First-principles data

Pd8B3C in P422
functional: DFT-PBEsol
formation energy from the elements: 0.10 eV/atom

Ba2TiSnO6 in Amm2
functional: DFT (LDA)
remark: doubtful: it includes the strain energy of another functional's geometry
formation energy from the elements: -3.02 eV/atom

Ba2Au3In2 in C2/m
functional: DFT-r2SCAN
formation energy from the elements: -0.64 eV/atom

SrCaHgAs2 in Cmc21
functional: r2SCAN+rVV10
formation energy from the elements: -1.08 eV/atom

Hf4SnC2As in P-6m2
functional: MACE-MPA-0 (machine-learned potential)
formation energy from the elements: -0.91 eV/atom

CdInSbTe in R3m
functional: r2SCAN+rVV10
formation energy from the elements: -0.34 eV/atom

C14H20Br2O2 in P21/c
functional: r2SCAN+rVV10
formation energy from the elements: -0.18 eV/atom

Tl2ErInI6 in R3
functional: r2SCAN+rVV10
formation energy from the elements: -0.99 eV/atom

C15 CaAl2 in Fd-3m
functional: r2SCAN+rVV10
formation energy from the elements: -0.37 eV/atom
observed: formation enthalpy -100 kJ/mol, or -0.346 eV/atom

NbMoRh6 in P4/mmm
functional: DFT-r2SCAN
formation energy from the elements: -0.39 eV/atom

Mn3O2F4 in P42/mnm
functional: DFT-r2SCAN
formation energy from the elements: -2.58 eV/atom

YTa7O19 in P-6c2
functional: DFT-HSE06
formation energy from the elements: -3.04 eV/atom

LuZnPO in R-3m
functional: DFT-r2SCAN
formation energy from the elements: -2.03 eV/atom

Zn0.733Cr0.267Te in F-43m, random alloy
functional: r2SCAN+rVV10
formation energy from the elements: -0.41 eV/atom

Co6Ga5Al in Cmmm
functional: DFT-PBEsol
formation energy from the elements: -0.38 eV/atom

ZrMnCoGe in F-43m
functional: RPA@r2SCAN
formation energy from the elements: -0.28 eV/atom

Rb3Mn2Cl4F3 in Imm2
functional: r2SCAN+U
formation energy from the elements: -2.41 eV/atom

AgCu2Bi in Pmmn
functional: N12
remark: doubtful: it relaxed to a cell whose proportions differ from the given one's by over 8%
formation energy from the elements: 0.09 eV/atom

BaZnS2 in R-3m
functional: SCAN
remark: doubtful: it includes the strain energy of another functional's geometry
formation energy from the elements: -1.47 eV/atom

Zr2W2O7 in Fd-3m
functional: r2SCAN+U
formation energy from the elements: -2.76 eV/atom

RbTlAs2O6 in C2/c
functional: DFT-r2SCAN
formation energy from the elements: -1.43 eV/atom

MgGaBi2 in P4/mmm
functional: r2SCAN+rVV10
formation energy from the elements: 0.07 eV/atom

CH8N3O4PS in C2/c
functional: r2SCAN+rVV10
formation energy from the elements: -0.83 eV/atom

MgAl2Zr7N11 in Cm
functional: DFT-r2SCAN
formation energy from the elements: -1.72 eV/atom

CsAc3F10 in Fm-3m
functional: DFT-r2SCAN
formation energy from the elements: -4.30 eV/atom

Ti2Ga0.25Sn0.75C in P63/mmc, randomly mixed alloy
functional: DFT-r2SCAN
formation energy from the elements: -0.83 eV/atom

Ba2SrCaO4 in P4/mmm
functional: DFT-HSE06
remark: doubtful: two programs disagree under PBEsol
formation energy from the elements: -2.64 eV/atom

MgNi2Ga in Fm-3m
functional: LAK
formation energy from the elements: -0.27 eV/atom

RbCrGeS3 in P21/m
functional: DFT-r2SCAN
formation energy from the elements: -0.96 eV/atom

SrMg3Ir in P4/nmm
functional: DFT-r2SCAN
formation energy from the elements: -0.25 eV/atom

W3TaSi8 in P4/mmm
functional: DFT-r2SCAN
formation energy from the elements: -0.33 eV/atom

CeSn3 in Pm-3m
functional: optB86b-vdW
formation energy from the elements: -0.57 eV/atom
observed: formation enthalpy -49.08 kcal/mol (AuCu3 type, 298 K, DTA)